When a neutral Na vacancy in Na2LiN3O6 (No. 8) (calculated in a cell of 24 atoms) is calculated with HSE06@PBE, the computed largest energy gap near the Fermi level is 2.227 eV, the computed gap between the highest occupied and lowest unoccupied levels is 1.343 eV, the net spin magnetic moment per cell is 1 Bohr magnetons and the largest on-site spin moment is 0.155 Bohr magnetons. We ran DFT (PBE) on TiFe6Co3 (No. 65) and found that its V/N is 11.8 A^3/atom. When RbLi3TiO4 (No. 87) is calculated with hybrid DFT (HSE06), the computed energy band gap is 6.30 eV. When Ti2NbAu (Fm-3m) is calculated with DFT (r2SCAN), the density is 9.68 g cm⁻³, the energy of cohesion is 5.04 eV/atom and the density of states at the Fermi energy is 0.48 per eV per atom. When Li2ClF (No. 123) is calculated with PET-OMAD-S (machine-learned potential) (remark: doubtful: the cell and its end members may not have kept one structure), the mixing energy relative to LiF and LiCl in the Fm-3m structure is 170.5 meV atom⁻¹. We ran DFT (PBEsol) on L12 Ni3Ge (No. 221) (pressurized to 8 GPa) and found that its lowest Γ-point phonon frequency excluding acoustic modes (imaginary reported as negative) is 185.6 cm-1. We ran DFT (r2SCAN) on Li2AgB (No. 164) and found that its logarithmic moment ω_log of the Eliashberg spectral function at the r2SCAN level is 26.6 meV, its intrinsic London penetration depth calculated with r²SCAN is 40 nm, its coherence length ξ of the defect-free superconductor calculated with the r2SCAN functional is 1784 nm, its spread of SC gap Δ(k) over the FS, r2SCAN is 406 % and its λ⟨ω²⟩ (r2SCAN) is 1076 meV². We ran optB86b-vdW on AgTiO2F (Ima2) and found that its V/N is 11.7 A^3/atom. We ran r²SCAN+rVV10 on KLiO (No. 194) and found that its field-gradient asymmetry (Vxx − Vyy)/Vzz at the Li nucleus is 0.00 and its ⁷Li QCC is 0.694 MHz. When γ-manganese dioxide (No. 12) is calculated with DFT (PBE), the density is 4.88 g cm⁻³, the energy relative to competing phases is -114 meV atom⁻¹ and the energy of cohesion is 5.06 eV/atom. In experiments on MnO2 (phase not stated), the cohesive energy is 1299.1 kJ/mol (enthalpy of atomisation at 298 K). In experiments on MnO2 (pyrolusite (β), P42/mnm), the density is 5.118 g/cm³ (298 K). We ran PET-OMat-S (machine-learned potential) on InSn (No. 123) (remark: doubtful: the cell and its end members may not have kept one structure) and found that its ΔE_mix vs. I4/mmm In and I4/mmm Sn is -12.90 meV atom⁻¹. We ran r²SCAN+U on NiCoPt2O6 (No. 146) and found that its density is 9.52 g cm⁻³ and its energy relative to competing phases is 52 meV atom⁻¹. We ran hybrid DFT (HSE06) on sodium gallate (NaGaO2) (No. 33) and found that its heat of formation is -1.94 eV/atom. When K2CoAs2 (Cmcm) is calculated with r²SCAN+rVV10, the heat of formation is -0.30 eV/atom. When ordered CsSn0.5Si0.5H3 (No. 160) is calculated with r²SCAN+rVV10, the computed energy band gap is 1.70 eV. When HfScN2 (P4/nmm) (2 + 2 superlattice) is calculated with revPBE, the density of states within about 0.4 eV of the Fermi energy is 0.217 states/eV per atom. We ran PET-OMat-S (machine-learned potential) on HfNiGe (F-43m) and found that its lowest Γ-point phonon frequency excluding acoustic modes (imaginary reported as negative) is 191.3 cm-1. We ran DFT (r2SCAN) on PdCuAu2 (P4/nmm) and found that its heat of formation is -0.05 eV/atom. When Fe3GaTe2 (P63/mmc) is calculated with r²SCAN+rVV10, the max. eigenvalue of the ωp tensor is 3.56 eV and the majority-minus-minority spin difference in the squared Drude plasma frequency Δ(ω_p²) is 6.3 eV². When La3H7 (No. 164) is calculated with r²SCAN+rVV10, from the Fermi surface, the mean intraband plasma frequency is 2.64 eV. When CaMn3C4 (No. 215) (double counting: fixed, kelvin: 600) is calculated with PBEsol+DMFT at 600 K with a fixed double counting, the minimum of the magnetic-ion character at the VBM and at the CBM (DMFT, 0 if gapless or if the gap is set by a wide band) is 0.0 %. When Ta3Sb (Pm-3n) is calculated with vdW-DF-cx, the density of states within about 0.4 eV of the Fermi energy is 0.515 states/eV per atom. We ran DFT (r2SCAN) on KScO2 (No. 166) and found that its electron large-polaron effective mass is 1.420 m_e, its Fröhlich electron–LO-phonon coupling constant α for the conduction band is 2.70, its Eb of the large electron polaron is 200.6 meV, its hole Fröhlich coupling constant α is 3.67 and its large hole polaron binding energy is 272.3 meV. When lithium antimonate (LiSbO3) (No. 52) is calculated with DFT (r2SCAN), the density is 5.42 g cm⁻³, the energy relative to competing phases is -51 meV atom⁻¹ and the energy of cohesion is 4.38 eV/atom. We ran DFT (r2SCAN) on lanthanum oxycarbonate (La2O2(CO3)) (No. 63) and found that its heat of formation is -3.03 eV/atom. When LaPd5 (No. 191) is calculated with DFT (PBEsol), the density of states within about 0.2 eV of the Fermi energy is 0.823 states/eV per atom. When NiCo2S2 (No. 5) is calculated with DFT (r2SCAN), the heat of formation is -0.26 eV/atom. We ran DD-r²SCANH with spin-orbit coupling on Ga4B6O15 (No. 146) and found that its computed energy band gap is 8.83 eV. When tetragonal thallium indium diselenide (No. 140) is calculated with r²SCAN+rVV10, the total (electronic + ionic) dielectric constant is 29.0. We ran hybrid DFT (HSE06) on Fe2Ga2S5 (No. 164) and found that its computed energy band gap is 1.87 eV. When WNb (No. 221) is calculated with DFT (r2SCAN) (remark: doubtful), the mean carrier speed at the Fermi energy is 7.901 10⁵ m/s. When Na2AlBS4 (No. 82) is calculated with r²SCAN+rVV10, the density is 2.29 g cm⁻³ and the energy of cohesion is 4.19 eV/atom.